Simulation summary

Within the free ion's multiplets, trigonal EuB2O3F2 (P31m) is found to have a free f ion's effective moment at 300 K of 7.9 μB.
cubic neptunium monoselenide (NpSe) (Fm-3m) was studied in the free ion's multiplets, where its free f ion's effective moment at 300 K equals 2.9 μB.
Within the free ion's multiplets, U2W2C3 (C2/m) is found to have a free f ion's effective moment at 300 K of 3.7 μB.
orthorhombic EuLiO2 (Pnma) was studied in the free ion's multiplets, where its free f ion's effective moment at 300 K equals 3.1 μB.
monoclinic WEuO4Cl (C2/m) was studied in the free ion's multiplets, where its free f ion's effective moment at 300 K equals 3.1 μB.
orthorhombic uranium monosilicide (USi) (Imma) was studied in the free ion's multiplets, where its free f ion's effective moment at 300 K equals 3.8 μB.
Within the free ion's multiplets, cubic Bi3Yb4 (I-43d) is found to have a free f ion's effective moment at 300 K of 0.00 μB.
orthorhombic EuOS (Cmce) was studied in the free ion's multiplets, where its free f ion's effective moment at 300 K equals 3.1 μB.
Within the free ion's multiplets, trigonal SnEuCaCl6 (P3m1) is found to have a free f ion's effective moment at 300 K of 7.9 μB.
Within the free ion's multiplets, cubic Sm3CaN (Pm-3m) is found to have a free f ion's effective moment at 300 K of 1.6 μB.